Q: What does r²SCAN+U give for MgNiSnO₄ (Imma)?
A: The 1D u_rms(Mg) at 0 K is 0.049 Å, the 1D u_rms(Ni) at 0 K is 0.038 Å, the 1D u_rms(Sn) at 0 K is 0.030 Å and the 1D u_rms(O) at 0 K is 0.052 Å.